r2SCAN+U predicts that Rb3Co3F14 (C2/m) (remark: the magnetic order is undecided) has a max. atomic moment of 3.05 Bohr magnetons, a volume magnetization μ_0M of 0.07 T and a FM stabilisation energy against the most favourable competing order of -23 meV per magnetic atom.
r2SCAN gives MnCrVSe3 (Cc) a max. atomic moment of 4.30 Bohr magnetons, a volume magnetization μ_0M of 0.00 T and a FM stabilisation energy against the most favourable competing order of -104.2 meV per magnetic atom.
r2SCAN gives LiCrSe (P4/nmm) a max. atomic moment of 3.81 Bohr magnetons, a volume magnetization μ_0M of 0.00 T and a FM stabilisation energy against the most favourable competing order of -427 meV per magnetic atom.
r2SCAN+rVV10 gives ReCl5 (C2/c) a max. atomic moment of 1.07 Bohr magnetons, a volume magnetization μ_0M of 0.00 T and a FM stabilisation energy against the most favourable competing order of -4 meV per magnetic atom.
r2SCAN predicts that LaGdPb (P63/mmc) has a max. atomic moment of 7.86 Bohr magnetons, a volume magnetization μ_0M of 1.09 T, a Fermi-level spin polarization magnitude of 88 % and a FM stabilisation energy against the most favourable competing order of 56 meV per magnetic atom.
r2SCAN gives RuZn3 (I4/mmm) a max. atomic moment of 0.50 Bohr magnetons, a volume magnetization μ_0M of 0.10 T, a Fermi-level spin polarization magnitude of 3 % and a FM stabilisation energy against the most favourable competing order of 12 meV per magnetic atom.
r2SCAN gives FeNiPd (Imm2) a max. atomic moment of 3.24 Bohr magnetons, a volume magnetization μ_0M of 1.26 T, a Fermi-level spin polarization magnitude of 40 % and a FM stabilisation energy against the most favourable competing order of 55 meV per magnetic atom.
r2SCAN+U predicts that Ba3Mo2O6 (I4/mmm) has a max. atomic moment of 1.44 Bohr magnetons, a volume magnetization μ_0M of 0.00 T, a Fermi-level spin polarization magnitude of 0.0 % and a FM stabilisation energy against the most favourable competing order of -111 meV per magnetic atom.
r2SCAN+rVV10 gives CsMn2SbO (I4mm) a max. atomic moment of 3.64 Bohr magnetons, a volume magnetization μ_0M of 0.00 T, a Fermi-level spin polarization magnitude of 0.0 % and a FM stabilisation energy against the most favourable competing order of -362 meV per magnetic atom.
r2SCAN gives Ta3Mn2Fe2As (P4mm) a max. atomic moment of 1.50 Bohr magnetons, a volume magnetization μ_0M of 0.19 T, a Fermi-level spin polarization magnitude of 79 % and a FM stabilisation energy against the most favourable competing order of 10.2 meV per magnetic atom.
r2SCAN gives LaYNiMnO6 (R3) a max. atomic moment of 2.62 Bohr magnetons, a volume magnetization μ_0M of 0.52 T and a FM stabilisation energy against the most favourable competing order of 1 meV per magnetic atom.
r2SCAN gives CoNi5Ir (P1) a max. atomic moment of 2.06 Bohr magnetons, a volume magnetization μ_0M of 0.96 T, a Fermi-level spin polarization magnitude of 66 % and a FM stabilisation energy against the most favourable competing order of 52 meV per magnetic atom.
r2SCAN predicts that Ac2RuZn (P4/mmm) has a max. atomic moment of 0.54 Bohr magnetons, a volume magnetization μ_0M of 0.04 T, a Fermi-level spin polarization magnitude of 20 % and a FM stabilisation energy against the most favourable competing order of 6.5 meV per magnetic atom.
r2SCAN gives Cu3O4 (I41/amd) a max. atomic moment of 0.94 Bohr magnetons, a volume magnetization μ_0M of 0.51 T, a Fermi-level spin polarization magnitude of 75 % and a FM stabilisation energy against the most favourable competing order of -12 meV per magnetic atom.
r2SCAN+rVV10 gives antifluorite K2ReBr6 (Fm-3m) a max. atomic moment of 1.96 Bohr magnetons, a volume magnetization μ_0M of 0.00 T and a FM stabilisation energy against the most favourable competing order of -21 meV per magnetic atom.
r2SCAN+U predicts that Na2CrReO6 (P21/c) has a max. atomic moment of 2.25 Bohr magnetons, a volume magnetization μ_0M of 0.00 T and a FM stabilisation energy against the most favourable competing order of -69 meV per magnetic atom.